Computed values

formula	symmetry	system	theory	remark	result
Li2AlO(BO3)	P21/c	holes	HSE06 + SOC	The holes are so heavy that they may hop rather than move in bands, which the calculation assumes	900 K Seebeck coefficient when doped to 1e+18 carriers per cubic centimeter 841 μV/K; 900 K Seebeck coefficient when doped to 1e+19 carriers per cubic centimeter 642 μV/K; 900 K Seebeck coefficient when doped to 1e+20 carriers per cubic centimeter 444 μV/K; 900 K Seebeck coefficient when doped to 1e+21 carriers per cubic centimeter 243 μV/K
Sb2OTe2	C2/m	electrons	r2SCAN + SOC	The undoped crystal's own electrons and holes change the coefficient by 10 μV/K or more up to 10¹⁹ per cm³ at 300 K, up to 10²⁰ at 600 K and up to 10²⁰ at 900 K, and the second set's often at heavier doping and lower temperature too. Those values hang on the gap, and on giving electrons and holes the same relaxation time. r2SCAN usually makes a gap too narrow. HSE06 gives these bands a gap of 0.35 eV	900 K Seebeck coefficient when doped to 1e+18 carriers per cubic centimeter -92 μV/K; 900 K Seebeck coefficient when doped to 1e+19 carriers per cubic centimeter -101 μV/K; 900 K Seebeck coefficient when doped to 1e+20 carriers per cubic centimeter -144 μV/K; 900 K Seebeck coefficient when doped to 1e+21 carriers per cubic centimeter -35 μV/K
ordered Hf0.5Ti0.5O2	I-4m2	electrons	r2SCAN + SOC	-	900 K Seebeck coefficient when doped to 1e+18 carriers per cubic centimeter -684 μV/K; 900 K Seebeck coefficient when doped to 1e+19 carriers per cubic centimeter -486 μV/K; 900 K Seebeck coefficient when doped to 1e+20 carriers per cubic centimeter -288 μV/K; 900 K Seebeck coefficient when doped to 1e+21 carriers per cubic centimeter -101 μV/K
BaHBr	P4/nmm	holes	HSE06 + SOC	-	900 K Seebeck coefficient when doped to 1e+18 carriers per cubic centimeter 683 μV/K; 900 K Seebeck coefficient when doped to 1e+19 carriers per cubic centimeter 485 μV/K; 900 K Seebeck coefficient when doped to 1e+20 carriers per cubic centimeter 292 μV/K; 900 K Seebeck coefficient when doped to 1e+21 carriers per cubic centimeter 132 μV/K
DyRh3C	Pm-3m	electrons	HSE06	-	900 K Seebeck coefficient when doped to 1e+18 carriers per cubic centimeter -6 μV/K; 900 K Seebeck coefficient when doped to 1e+19 carriers per cubic centimeter -6 μV/K; 900 K Seebeck coefficient when doped to 1e+20 carriers per cubic centimeter -9 μV/K; 900 K Seebeck coefficient when doped to 1e+21 carriers per cubic centimeter -22 μV/K
Cs2Pd3Se4	Fmmm	holes	r2SCAN + SOC	The undoped crystal's own electrons and holes change the coefficient by 10 μV/K or more up to 10¹⁸ per cm³ at 900 K, and the second set's often at heavier doping and lower temperature too. Those values hang on the gap, and on giving electrons and holes the same relaxation time. r2SCAN usually makes a gap too narrow. HSE06 gives these bands a gap of 1.80 eV	900 K Seebeck coefficient when doped to 1e+18 carriers per cubic centimeter 363 μV/K; 900 K Seebeck coefficient when doped to 1e+19 carriers per cubic centimeter 545 μV/K; 900 K Seebeck coefficient when doped to 1e+20 carriers per cubic centimeter 353 μV/K; 900 K Seebeck coefficient when doped to 1e+21 carriers per cubic centimeter 153 μV/K
Be2SnSiP4	I-4	electrons	r2SCAN + SOC	-	900 K Seebeck coefficient when doped to 1e+18 carriers per cubic centimeter -574 μV/K; 900 K Seebeck coefficient when doped to 1e+19 carriers per cubic centimeter -383 μV/K; 900 K Seebeck coefficient when doped to 1e+20 carriers per cubic centimeter -218 μV/K; 900 K Seebeck coefficient when doped to 1e+21 carriers per cubic centimeter -115 μV/K
Sc4C3	I-43d	electrons	r2SCAN + SOC	The undoped crystal's own electrons and holes change the coefficient by 10 μV/K or more up to 10¹⁸ per cm³ at 600 K and up to 10¹⁹ at 900 K, and the second set's often at heavier doping and lower temperature too. Those values, of which some even have their sign reversed, hang on the gap, and on giving electrons and holes the same relaxation time. r2SCAN usually makes a gap too narrow. HSE06 gives these bands a gap of 1.01 eV	900 K Seebeck coefficient when doped to 1e+18 carriers per cubic centimeter 234 μV/K; 900 K Seebeck coefficient when doped to 1e+19 carriers per cubic centimeter -167 μV/K; 900 K Seebeck coefficient when doped to 1e+20 carriers per cubic centimeter -347 μV/K; 900 K Seebeck coefficient when doped to 1e+21 carriers per cubic centimeter -195 μV/K
plumboselite (Pb3O2(SeO3))	-	electrons	HSE06 + SOC	-	900 K Seebeck coefficient when doped to 1e+18 carriers per cubic centimeter -692 μV/K; 900 K Seebeck coefficient when doped to 1e+19 carriers per cubic centimeter -495 μV/K; 900 K Seebeck coefficient when doped to 1e+20 carriers per cubic centimeter -306 μV/K; 900 K Seebeck coefficient when doped to 1e+21 carriers per cubic centimeter -143 μV/K
Sr2InTaO6	P21/c	holes	r2SCAN + SOC	-	900 K Seebeck coefficient when doped to 1e+18 carriers per cubic centimeter 881 μV/K; 900 K Seebeck coefficient when doped to 1e+19 carriers per cubic centimeter 683 μV/K; 900 K Seebeck coefficient when doped to 1e+20 carriers per cubic centimeter 485 μV/K; 900 K Seebeck coefficient when doped to 1e+21 carriers per cubic centimeter 288 μV/K
Ba2Sc2(B2O5)(BO3)2	C2/c	holes	r2SCAN + SOC	-	900 K Seebeck coefficient when doped to 1e+18 carriers per cubic centimeter 767 μV/K; 900 K Seebeck coefficient when doped to 1e+19 carriers per cubic centimeter 569 μV/K; 900 K Seebeck coefficient when doped to 1e+20 carriers per cubic centimeter 370 μV/K; 900 K Seebeck coefficient when doped to 1e+21 carriers per cubic centimeter 170 μV/K
BaLa2Ti3O10	Cmcm	holes	HSE06 + SOC	-	900 K Seebeck coefficient when doped to 1e+18 carriers per cubic centimeter 827 μV/K; 900 K Seebeck coefficient when doped to 1e+19 carriers per cubic centimeter 629 μV/K; 900 K Seebeck coefficient when doped to 1e+20 carriers per cubic centimeter 431 μV/K; 900 K Seebeck coefficient when doped to 1e+21 carriers per cubic centimeter 236 μV/K
Al2Si2O7	C2/c	electrons	HSE06 + SOC	-	900 K Seebeck coefficient when doped to 1e+18 carriers per cubic centimeter -529 μV/K; 900 K Seebeck coefficient when doped to 1e+19 carriers per cubic centimeter -333 μV/K; 900 K Seebeck coefficient when doped to 1e+20 carriers per cubic centimeter -152 μV/K
CsK2Sb	Fm-3m	electrons	HSE06 + SOC	-	900 K Seebeck coefficient when doped to 1e+18 carriers per cubic centimeter -515 μV/K; 900 K Seebeck coefficient when doped to 1e+19 carriers per cubic centimeter -329 μV/K; 900 K Seebeck coefficient when doped to 1e+20 carriers per cubic centimeter -190 μV/K
ZnTa2O6	Pbcn	holes	HSE06 + SOC	-	900 K Seebeck coefficient when doped to 1e+18 carriers per cubic centimeter 834 μV/K; 900 K Seebeck coefficient when doped to 1e+19 carriers per cubic centimeter 635 μV/K; 900 K Seebeck coefficient when doped to 1e+20 carriers per cubic centimeter 437 μV/K; 900 K Seebeck coefficient when doped to 1e+21 carriers per cubic centimeter 241 μV/K
BiMgO3	R3	holes	r2SCAN + SOC	The undoped crystal's own electrons and holes change the coefficient by 10 μV/K or more up to 10¹⁸ per cm³ at 900 K, and the second set's often at heavier doping and lower temperature too. Those values hang on the gap, and on giving electrons and holes the same relaxation time. r2SCAN usually makes a gap too narrow. HSE06 gives these bands a gap of 1.97 eV	900 K Seebeck coefficient when doped to 1e+18 carriers per cubic centimeter 644 μV/K; 900 K Seebeck coefficient when doped to 1e+19 carriers per cubic centimeter 588 μV/K; 900 K Seebeck coefficient when doped to 1e+20 carriers per cubic centimeter 392 μV/K; 900 K Seebeck coefficient when doped to 1e+21 carriers per cubic centimeter 193 μV/K